InPd2Ba2 (C2/c); DFT (r2SCAN); electrons per atom (filled shells, In 5p) 2.6; band centre from the Fermi level (filled shells, In 5p) -1.81 eV
In4ZnHf5 (P4/mmm); DFT (r2SCAN); electrons per atom (filled shells, Hf 5d) 3.2; band centre from the Fermi level (filled shells, Hf 5d) -1.81 eV; electrons per atom (filled shells, Zn 3d) 9.9; band centre from the Fermi level (filled shells, Zn 3d) -7.30 eV; electrons per atom (filled shells, In 5s) 1.0; band centre from the Fermi level (filled shells, In 5s) -6.39 eV
NiCoAs2S2 (P21); DFT (r2SCAN); electrons per atom (filled shells, Ni 3d) 8.7; band centre from the Fermi level (filled shells, Ni 3d) -2.80 eV; electrons per atom (filled shells, Co 3d) 7.8; band centre from the Fermi level (filled shells, Co 3d) -2.13 eV; electrons per atom (filled shells, As 4s) 1.8; band centre from the Fermi level (filled shells, As 4s) -11.20 eV
Sc4HfAl5 (P4/mmm); DFT (r2SCAN); electrons per atom (filled shells, Sc 3d) 1.9; band centre from the Fermi level (filled shells, Sc 3d) -1.63 eV; electrons per atom (filled shells, Hf 5d) 3.2; band centre from the Fermi level (filled shells, Hf 5d) -2.06 eV; electrons per atom (filled shells, Al 3p) 2.4; band centre from the Fermi level (filled shells, Al 3p) -2.61 eV
Co7Sc4Ge6 (Im-3m); DFT (r2SCAN); electrons per atom (filled shells, Sc 3d) 2.0; band centre from the Fermi level (filled shells, Sc 3d) -2.35 eV; electrons per atom (filled shells, Co 3d) 7.9; band centre from the Fermi level (filled shells, Co 3d) -1.74 eV; electrons per atom (filled shells, Ge 4s) 1.4; band centre from the Fermi level (filled shells, Ge 4s) -9.08 eV
La6GeTe5 (C2/m); r2SCAN+rVV10; electrons per atom (filled shells, La 5d) 2.1; electrons per atom (filled shells, La 4f) 0.2; band centre from the Fermi level (filled shells, La 4f) -2.08 eV; electrons per atom (filled shells, Ge 4s) 1.3; band centre from the Fermi level (filled shells, Ge 4s) -7.92 eV; electrons per atom (filled shells, Ge 4p) 3.0
BiGa4Au3Sr2 (P-4m2); DFT (r2SCAN); electrons per atom (filled shells, Au 5d) 9.6; band centre from the Fermi level (filled shells, Au 5d) -5.03 eV; electrons per atom (filled shells, Ga 4s) 1.4; band centre from the Fermi level (filled shells, Ga 4s) -6.17 eV; electrons per atom (filled shells, Ga 4p) 2.4; band centre from the Fermi level (filled shells, Ga 4p) -3.00 eV
CaRu2Si2 (I4/mmm); DFT (r2SCAN); electrons per atom (filled shells, Ru 4d) 7.7; band centre from the Fermi level (filled shells, Ru 4d) -2.38 eV; electrons per atom (filled shells, Si 3p) 2.9; band centre from the Fermi level (filled shells, Si 3p) -3.43 eV
GaInPt2 (Pmmn); DFT (r2SCAN); electrons per atom (filled shells, Ga 4s) 1.2; band centre from the Fermi level (filled shells, Ga 4s) -6.83 eV; electrons per atom (filled shells, Ga 4p) 2.0; band centre from the Fermi level (filled shells, Ga 4p) -4.11 eV
PrY3S6 (P21/m); DFT (r2SCAN); electrons per atom (filled shells, Pr 5d) 1.8; electrons per atom (filled shells, Y 4d) 1.7; electrons per atom (filled shells, S 3p) 4.8; band centre from the valence band top (filled shells, S 3p) -2.12 eV
LaC (C2/m); r2SCAN+rVV10; electrons per atom (filled shells, La 5d) 1.9; band centre from the Fermi level (filled shells, La 5d) -2.25 eV; electrons per atom (filled shells, La 4f) 0.1; band centre from the Fermi level (filled shells, La 4f) -2.22 eV; electrons per atom (filled shells, C 2p) 2.9; band centre from the Fermi level (filled shells, C 2p) -4.14 eV
CrPTe (P213); DFT (r2SCAN); electrons per atom (filled shells, Cr 3d) 4.8; band centre from the valence band top (filled shells, Cr 3d) -1.89 eV; electrons per atom (filled shells, P 3p) 3.8; band centre from the valence band top (filled shells, P 3p) -2.67 eV; electrons per atom (filled shells, Te 5s) 1.8; band centre from the valence band top (filled shells, Te 5s) -11.35 eV
Ti4AsTe5 (C2/m); DFT (r2SCAN); electrons per atom (filled shells, Ti 3d) 2.9; band centre from the Fermi level (filled shells, Ti 3d) -2.23 eV; electrons per atom (filled shells, As 4s) 1.6; band centre from the Fermi level (filled shells, As 4s) -11.97 eV; electrons per atom (filled shells, As 4p) 3.9; band centre from the Fermi level (filled shells, As 4p) -4.08 eV
Ni4MnGe (C2/m); DFT (r2SCAN); electrons per atom (filled shells, Ge 4p) 3.2; band centre from the Fermi level (filled shells, Ge 4p) -4.80 eV
InZnF5 (C2/c); DFT (r2SCAN); electrons per atom (filled shells, Zn 3d) 9.9; band centre from the valence band top (filled shells, Zn 3d) -2.76 eV; electrons per atom (filled shells, In 5s) 0.4; band centre from the valence band top (filled shells, In 5s) -5.14 eV; electrons per atom (filled shells, In 5p) 0.5; band centre from the valence band top (filled shells, In 5p) -3.26 eV
C6H6CeNO8S (P-1); r2SCAN+rVV10; electrons per atom (filled shells, S 3p) 1.2; band centre from the valence band top (filled shells, S 3p) -9.13 eV
Ni5Ir2Ga (Fmmm); DFT (r2SCAN); electrons per atom (filled shells, Ga 4p) 2.7; band centre from the Fermi level (filled shells, Ga 4p) -4.44 eV
CuPdLa2Si2 (P-6m2); DFT (r2SCAN); electrons per atom (filled shells, La 5d) 2.0; band centre from the Fermi level (filled shells, La 5d) -2.28 eV; electrons per atom (filled shells, La 4f) 0.2; band centre from the Fermi level (filled shells, La 4f) -1.53 eV; electrons per atom (filled shells, Pd 4d) 9.2; band centre from the Fermi level (filled shells, Pd 4d) -3.53 eV
UMn2Li3S6 (C2/m); DFT (r2SCAN); electrons per atom (filled shells, Mn 3d) 5.3; band centre from the valence band top (filled shells, Mn 3d) -2.75 eV; electrons per atom (filled shells, U 6d) 2.7; electrons per atom (filled shells, U 5f) 2.9; band centre from the valence band top (filled shells, U 5f) -1.19 eV; electrons per atom (filled shells, S 3p) 4.8
Y2LiNaTe4 (P2/m); r2SCAN+rVV10; electrons per atom (filled shells, Y 4d) 1.8; electrons per atom (filled shells, Te 5s) 1.7; band centre from the valence band top (filled shells, Te 5s) -10.32 eV; electrons per atom (filled shells, Te 5p) 4.8; band centre from the valence band top (filled shells, Te 5p) -1.90 eV
SmTl2P2S7 (C2/c); r2SCAN+rVV10; electrons per atom (filled shells, Tl 6s) 2.0; band centre from the valence band top (filled shells, Tl 6s) -3.75 eV; electrons per atom (filled shells, Tl 6p) 0.8; electrons per atom (filled shells, Sm 5d) 1.8; electrons per atom (filled shells, P 3p) 2.9; electrons per atom (filled shells, S 3p) 4.5
Sn2Zn2Mg2Sr (R-3m); DFT (r2SCAN); electrons per atom (filled shells, Zn 3d) 10; band centre from the Fermi level (filled shells, Zn 3d) -7.93 eV; electrons per atom (filled shells, Sn 5s) 1.7; band centre from the Fermi level (filled shells, Sn 5s) -7.68 eV; electrons per atom (filled shells, Sn 5p) 4.1; band centre from the Fermi level (filled shells, Sn 5p) -2.62 eV
HfEuSi2O7 (C2); DFT (r2SCAN); electrons per atom (filled shells, Si 3p) 0.8; band centre from the valence band top (filled shells, Si 3p) -8.66 eV; electrons per atom (filled shells, O 2p) 4.8; band centre from the valence band top (filled shells, O 2p) -6.97 eV
ZrHfBa2O6 (Fm-3m); DFT (r2SCAN); electrons per atom (filled shells, Ba 5p) 5.9; band centre from the valence band top (filled shells, Ba 5p) -10.59 eV; electrons per atom (filled shells, Hf 5d) 1.8; band centre from the valence band top (filled shells, Hf 5d) -2.71 eV; electrons per atom (filled shells, Zr 4d) 1.8; band centre from the valence band top (filled shells, Zr 4d) -2.73 eV
Ga2Au5Ba2 (P4/mmm); DFT (r2SCAN); electrons per atom (filled shells, Ba 5p) 6.0; band centre from the Fermi level (filled shells, Ba 5p) -13.90 eV; electrons per atom (filled shells, Au 5d) 9.7; band centre from the Fermi level (filled shells, Au 5d) -4.58 eV; electrons per atom (filled shells, Ga 4s) 1.4; band centre from the Fermi level (filled shells, Ga 4s) -6.56 eV
Cs2PuO5 (P4/mmm); r2SCAN+rVV10; electrons per atom (filled shells, Cs 5p) 5.9; band centre from the valence band top (filled shells, Cs 5p) -6.77 eV; electrons per atom (filled shells, Pu 6d) 1.7; band centre from the valence band top (filled shells, Pu 6d) -3.68 eV; electrons per atom (filled shells, Pu 5f) 4.7; band centre from the valence band top (filled shells, Pu 5f) -2.46 eV
HgSbF6 (P42/mcm); DFT (r2SCAN); electrons per atom (filled shells, Hg 5d) 10; band centre from the valence band top (filled shells, Hg 5d) -5.20 eV; electrons per atom (filled shells, Sb 5s) 0.6; band centre from the valence band top (filled shells, Sb 5s) -10.25 eV; electrons per atom (filled shells, Sb 5p) 0.8; band centre from the valence band top (filled shells, Sb 5p) -6.95 eV
Y2Pd5In (I4mm); DFT (r2SCAN); electrons per atom (filled shells, In 5p) 2.3; band centre from the Fermi level (filled shells, In 5p) -3.11 eV
ZrAg2BaF8 (P2/m); DFT (r2SCAN); electrons per atom (filled shells, F 2p) 5.7; band centre from the valence band top (filled shells, F 2p) -4.09 eV
YSeO4F (C2/m); DFT (r2SCAN); electrons per atom (filled shells, Y 4d) 1.0; band centre from the valence band top (filled shells, Y 4d) -2.94 eV; electrons per atom (filled shells, Se 4p) 1.4; band centre from the valence band top (filled shells, Se 4p) -5.25 eV; electrons per atom (filled shells, O 2p) 4.9; band centre from the valence band top (filled shells, O 2p) -2.00 eV
LiYbP4O12 (lithium ytterbium tetraphosphate) (C2/c); DFT (r2SCAN); electrons per atom (filled shells, Yb 5d) 1.1; band centre from the valence band top (filled shells, Yb 5d) -3.53 eV; electrons per atom (filled shells, Yb 4f) 13; band centre from the valence band top (filled shells, Yb 4f) -1.16 eV; electrons per atom (filled shells, P 3p) 1.1; band centre from the valence band top (filled shells, P 3p) -5.67 eV
Ti2Ni2SnSb (I-42d); DFT (r2SCAN); electrons per atom (filled shells, Sn 5p) 3.3; band centre from the Fermi level (filled shells, Sn 5p) -3.64 eV; electrons per atom (filled shells, Sb 5s) 1.6; band centre from the Fermi level (filled shells, Sb 5s) -11.17 eV; electrons per atom (filled shells, Sb 5p) 3.8; band centre from the Fermi level (filled shells, Sb 5p) -4.61 eV